Simulation summary

CsSmSiS<sub>4</sub> (space group P2<sub>1</sub>2<sub>1</sub>2<sub>1</sub>, no. 19); r2SCAN+rVV10 and r2SCAN; electron Fröhlich coupling constant 4.56; e⁻ polaron binding energy 120 meV; mean longitudinal optical phonon energy 25 meV
LiS<sub>5</sub>Y<sub>4</sub> (space group I4/m, #87); r²SCAN; mean Bader effective charge Q<sub>B</sub> of Li 0.91 e; mean Bader effective charge Q<sub>B</sub> of Y 1.80 e; mean Bader effective charge Q<sub>B</sub> of S -1.62 e
P<sub>2</sub>S<sub>9</sub>Te<sub>2</sub> (space group Cc, #9); r2SCAN + spin-orbit coupling; valence-band spin splitting Δ<sub>v</sub> 0.00 meV; valence-band spin-splitting coefficient α 0.07 eV Å; CB spin splitting 20 meV; linear spin-splitting coefficient of the conduction band 0.23 eV Å
Pm-3m NbRh3(100) on C2/m CoGe(001); r2SCAN+rVV10; work of separation (WoS) 4.46 J m-2; shortest film–substrate distance 2.38 Å; contact potential difference (CPD) 0.99 eV
TlAlGeS₃ (space group #11), Ge-site Ce, in the growth that favours it most; r2SCAN with HSE06 band edges (remark: further charges may be stable); E<sub>f</sub>(q = +2, E<sub>F</sub> = E<sub>VBM</sub>) 2.69 eV; E<sub>f</sub>(q = +1, E<sub>F</sub> = E<sub>VBM</sub>) 2.42 eV; E<sub>f</sub>(q = 0, E<sub>F</sub> = E<sub>VBM</sub>) 2.80 eV
CrGeNbO6 (space group P42nm); r2SCAN+U shifted to the HSE06 gap; refractive index perpendicular to the c axis at 589 nm 2.22; index of refraction for c-polarized light (589 nm) 2.37
Fd-3m ZnRh2O4(110) on R3m CsGeI3(11-20); r2SCAN+rVV10; work of separation (WoS) 1.92 J m-2; shortest film–substrate distance 1.79 Å; potential step due to the interface dipole 0.178 eV
Bi(01-12)/monoclinic BiVO<sub>4</sub>(11-1) contact; r2SCAN+rVV10 with HSE06 band edges (remark: this method failed a lab check: a barrier's change between two metals on one substrate); p-type barrier height 2.52 eV